DFT results

- Bi₂CaSr₃O₉ [P1̄]: DFT (r2SCAN) effective mass of electrons 0.83 m0
- GaAl₃S₂Se₄ [Cm]: r²SCAN+D4 (remark: doubtful) effective mass of electrons 0.44 m0
- AgClO₄·H₂O [Pbca]: r²SCAN+rVV10 effective mass of electrons 0.55 m0
- AuYBa₂O₆ [Fm3̄m]: DFT (r2SCAN) effective mass of electrons 0.56 m0
- TlSnCsCl₆ [P312]: r²SCAN+SOC effective mass of electrons 2.24 m0
- SnMg₄GeO₈ [F4̄3m]: PBEsol+D3(BJ) effective mass of electrons 0.29 m0
- Cd₂BiSbO₆ [R3]: DFT (r2SCAN) effective mass of electrons 0.61 m0
- Li2TlPSe4 [I-42m]: r²SCAN+rVV10 effective mass of electrons 1.10 m0
- WMoZrO₈ [Cm], at 6 GPa: revTPSS (remark: doubtful) effective mass of electrons 1.63 m0
- Ba8SiGeBr8 [P-1]: DFT (r2SCAN) effective mass of electrons 0.56 m0
- CeCsTeSe [P3̄m1]: r²SCAN+rVV10 effective mass of electrons 20.00 m0
- Ba2HfTiS6 [R-3m]: DFT (r2SCAN) effective mass of electrons 0.31 m0
- Na₂SeS [P6₃mc]: LAK effective mass of electrons 0.45 m0
- Ga₂ScN₃ [Amm2], on the lattice of ScAl2N3: DFT (PBEsol) effective mass of electrons 0.18 m0
- BiK₂Cs [Fm3̄m]: r²SCAN+rVV10 effective mass of electrons 0.14 m0
- RuGd₂NaO₆ [P2₁/c]: DFT (r2SCAN) effective mass of electrons 5.10 m0
- K3PmY2S6 [C2/m]: r²SCAN+rVV10 effective mass of electrons 0.57 m0
- GeTe₂ [P4₁2₁2]: mBJ effective mass of electrons 0.71 m0
- ScSbO₄ [P2/c]: r²SCAN+rVV10 effective mass of electrons 0.58 m0
- FeK₃Se₃ [P2₁/c]: r²SCAN+rVV10 effective mass of electrons 40.00 m0
- AlAgMg₂S₄ [Aem2]: SOGGA11 effective mass of electrons 0.25 m0
- C6H11NO3S [C2]: r²SCAN+rVV10 effective mass of electrons 2.70 m0
- ZrGeF₆ [Cmme]: r²SCAN+rVV10 effective mass of electrons 6.80 m0
- CuMn5Cl12 [C2/m]: r²SCAN+U+rVV10 effective mass of electrons 12.00 m0
- ZnLiRbTe₂ [I4̄m2]: r²SCAN+rVV10 effective mass of electrons 0.22 m0
- Co₃Cu₃Te₂O₁₆ [P1]: r²SCAN+U effective mass of electrons 2.60 m0
- DyGdRb₂O₄ [P3̄m1]: DFT (r2SCAN) effective mass of electrons 0.74 m0
- HgAuCuSiSe₄ [I4̄]: hybrid DFT (HSE06) effective mass of electrons 0.07 m0
- HgMgBaCl₆ [P312]: r²SCAN+rVV10 effective mass of electrons 0.84 m0
- SnCdK₂I₆ [R3]: r²SCAN+D3(BJ) effective mass of electrons 0.36 m0
- Tm₂DyNa₃Te₆ [C2/m]: r²SCAN+rVV10 effective mass of electrons 0.45 m0
- Bi₂CaF₈ [I4/mmm]: PBEsol+D3(BJ) effective mass of electrons 0.52 m0